Simulation summary

## Al2AsSb (Cm)
DFT (PBEsol) results
unit cell volume (16 atoms): 416.8 Å³
volume per atom: 26.05 Å³

## YInW2N6 (P31m)
r2SCAN meta-GGA results
volume of the unit cell: 383.1 Å³
number of atoms in the cell: 30

## hcp Pd
DFT (PBE) results
volume of the unit cell (2 atoms): 30.84 Å³
volume per atom: 15.42 Å³

## CuLi2Sb (F-43m)
DFT-LDA results
unit cell volume (Z = 4): 238.0 Å³
volume per atom: 14.87 Å³

## Au3Ga (I4/mcm)
r2SCAN meta-GGA results
volume of the conventional unit cell: 276.0 Å³
number of formula units Z: 4

## Nb4Ta4Mn4MgO24 (P1)
r2SCAN+U results
unit cell volume (37 atoms): 439.2 Å³

## Cu4ZrMg2Ge (P4/mmm)
DFT (PBEsol) results
cell volume (Z = 1): 120.5 Å³

## MoONCl (P21/m)
r2SCAN+D4 results
unit-cell volume (Z = 2): 147.5 Å³
volume per atom: 18.44 Å³

## SrAg3Ga (I4mm)
r2SCAN meta-GGA results
unit cell volume: 226.2 Å³
number of formula units Z: 2

## zinc-blende AlP (F-43m)
PET-OMAD-S+D3(BJ) (machine-learned potential) results
cell volume: 159.7 Å³
number of atoms in the cell: 8

## V3BiSb (R-3m)
r2SCAN meta-GGA results
volume of the unit cell (hexagonal axes): 547.9 Å³
number of formula units Z: 6

## ZrMnAgS4 (Imma)
DFT (PBEsol) results
remark: not the ground state
unit cell volume (28 atoms): 552.2 Å³

## SbSeBr (P63mc)
HSE06+D3 results
cell volume: 182.0 Å³
number of atoms in the cell: 6

## CuNi4Pt5 (P4/mmm)
r2SCAN+rVV10 results
cell volume: 130.4 Å³
number of atoms in the cell: 10
volume per atom: 13.04 Å³

## Bi2CuPt (P-3m1)
DFT (PBEsol) results
volume of the conventional unit cell (Z = 1): 87.20 Å³

## Mn5FeCo4 (P4/mmm)
r2SCAN meta-GGA results
remark: doubtful
conventional cell volume: 116.0 Å³
number of atoms in the cell: 10
volume per atom: 11.60 Å³